{"formula": "MnZnO2", "sg": "P-4m2", "xc": "HISS", "unit-cell volume [Å³]": 50.21, "number of formula units Z": 1, "volume per atom [Å³]": 12.55}
{"formula": "In2Mg2Pd", "sg": "P4/mmm", "xc": "r²SCAN+rVV10", "unit-cell volume [Å³]": 201.6, "number of atoms in the cell": 10}
{"formula": "FeIrNiV", "sg": "Pmmm", "xc": "PBEsol", "remark": "doubtful", "unit-cell volume (4 atoms) [Å³]": 47.80, "volume per atom [Å³]": 11.95}
{"formula": "AlN2Sc", "sg": "P3m1", "xc": "PBEsol", "unit-cell volume [Å³]": 49.06, "number of formula units Z": 1}
{"formula": "BiGeSbSe4", "sg": "I-4m2", "xc": "PBE", "unit-cell volume [Å³]": 393.2, "number of formula units Z": 2, "volume per atom [Å³]": 28.09}
{"formula": "Fe4Ni5Pd4", "sg": "I4/m", "xc": "EAM (force field)", "unit-cell volume [Å³]": 325.6, "number of formula units Z": 2}
{"formula": "Al3GaTeSe3", "sg": "Cm", "xc": "PBE+D3(BJ)", "unit-cell volume [Å³]": 415.5, "number of formula units Z": 2, "volume per atom [Å³]": 25.97}
{"formula": "Cs2S", "sg": "Fm-3m", "xc": "MS0", "unit-cell volume (Z = 4) [Å³]": 548.2}
{"formula": "AsIn3PSb", "sg": "P3m1", "xc": "PBE", "unit-cell volume (Z = 1) [Å³]": 184.5, "volume per atom [Å³]": 30.75}
{"formula": "FeNiPt6", "sg": "I4/mmm", "xc": "EAM (force field)", "unit-cell volume (Z = 2) [Å³]": 221.8}
{"formula": "SnCSi6", "sg": "Cm", "xc": "PET-OMAD-S (machine-learned potential)", "unit-cell volume (Z = 2) [Å³]": 296.3}
{"formula": "AsFe3Ni3Sb2", "sg": "P-6", "xc": "HSE06", "remark": "not the ground state", "unit-cell volume (Z = 1) [Å³]": 137.0, "volume per atom [Å³]": 15.22}
{"formula": "Al4As7Ga2LiSn", "sg": "P3m1", "xc": "r2SCAN", "unit-cell volume (Z = 1) [Å³]": 345.5}
{"formula": "HfNbCN", "sg": "P3m1", "xc": "PW91", "unit-cell volume (4 atoms) [Å³]": 46.10}
{"formula": "GaSe3Th", "sg": "R-3", "xc": "r²SCAN+D4", "unit-cell volume (hexagonal axes, 30 atoms) [Å³]": 892.2}
{"formula": "IrNiGeSi", "sg": "Pmn21", "xc": "PET-OMat-S (machine-learned potential)", "unit-cell volume (Z = 2) [Å³]": 114.2, "volume per atom [Å³]": 14.28}